DFT results

compound	symmetry	theory	total magnetic moment per atom [μB per atom]
Co5 Cu4 Ni1	P3m1	v2-sregTM	0.87